Computed values

We ran r2SCAN with HSE06 band edges on S on N's site in Be2PN3 [Cmc21] (site 8b at 0.16 0.17 0.38, in the growth that favours it most) and found that its E$_{f}$(q = +1, E$_{F}$ = E$_{VBM}$) is -0.14 eV, its E$_{f}$(q = 0, E$_{F}$ = E$_{VBM}$) is 4.94 eV, its E$_{f}$(q = -1, E$_{F}$ = E$_{VBM}$) is 10.08 eV, its E$_{f}$(q = -2, E$_{F}$ = E$_{VBM}$) is 16.07 eV and its E$_{f}$(q = -3, E$_{F}$ = E$_{VBM}$) is 21.81 eV.
When electrons in MgBeSe$_{2}$ [No. 8] is calculated with r2SCAN with spin–orbit coupling, the (S²σ/τ)_max at T = 300 K is 9.4 ×10¹⁰ W/(m K² s), the (S²σ/τ)_max at T = 600 K is 25 ×10¹⁰ W/(m K² s) and the (S²σ/τ)_max at T = 900 K is 44 ×10¹⁰ W/(m K² s).